First-principles data

With MACE-MPA-0 (machine-learned potential), we obtain for GaPO4 (I-4, tetragonal) a cell volume V (12 atoms) of 192.2 Å³ and a volume per atom of 16.02 Å³.